| Compound | Space group | System | Functional | Remark | Result |
|---|---|---|---|---|---|
| amorphous Co87P13 alloy | - | - | r²SCAN | a learned potential made the glass | harmonic cV at 100 K 0.237 J/(g K); harmonic cV at 150 K 0.324 J/(g K); harmonic cV at 200 K 0.369 J/(g K); harmonic cV at 250 K 0.395 J/(g K); harmonic cV at room temperature 0.411 J/(g K); harmonic cV at 400 K 0.428 J/(g K) |
| Rb2CaP2O6 | R-3m | - | r²SCAN | - | average on-site harmonic force constant for rubidium 46 N/m; average on-site harmonic force constant for calcium 135 N/m; average on-site harmonic force constant for phosphorus 910 N/m; average on-site harmonic force constant for oxygen 305 N/m |
| cubic Fe-Co-Ir-Ga compound FeCoIrGa | F-43m | - | r²SCAN | - | reflectance at 450 nm 52 %; reflectance at 550 nm 61 %; reflectance at 633 nm 56 %; reflectance at 650 nm 55 % |
| orthorhombic CsEuSiS4 | P212121 | calculated at 600 K | r²SCAN+rVV10 | - | κL 0.50 W m-1 K-1; isotope-pure lattice thermal conductivity (LTC) 0.50 W m-1 K-1; lattice thermal conductivity at a crystallite size of 100 nm 0.45 W m-1 K-1; thermal diffusivity of the lattice 0.34 mm²/s; ρc_v 1.46 MJ/(m³ K); anharmonic phonon linewidth as a percentage of phonon frequency (weighted by heat capacity) 5.3 |
| Hg5Te4Se | R3m | - | HSE06+D3 | - | E_form -0.20 eV atom⁻¹ |
| tetragonal Sr-Ni-Rh-Sn compound Sr2NiRh3Sn4 | P-4m2 | - | r²SCAN | - | density 7.67 g cm⁻³ |
| TiMoN | Pmn21 | - | GGA-PBEsol | - | lowest zone-center optical phonon frequency (negative if imaginary) 165.6 cm^-1; dimensionless electron–phonon coupling λel-ph 0.427; electron mean free path at room temperature 4.800 nm |
| trigonal Sc-Zr-Tc compound Sc3ZrTc8 | P3m1 | - | isotropic Eliashberg theory in r²SCAN | - | Tc (isotropic Migdal–Eliashberg) 24.7 K |